Calculated properties

According to SevenNet-l3i5 (machine-learned potential), monoclinic WMnB$_{8}$ (space group P2/m, monoclinic) has a frequency of the lowest Γ-point optical mode (negative values denote imaginary frequencies) of 130.2 1/cm.